Computed values

Formula, Space group, Functional, Result
cobalt oxyfluoride (CoOF), Pca2_1, r2SCAN+rVV10, volume of the unit cell 121.6 Å³; number of formula units Z 4; volume per atom 10.13 Å³
B20 ruthenium monosilicide, -, DFT (PBEsol), unit cell volume 103.5 Å³; number of formula units Z 4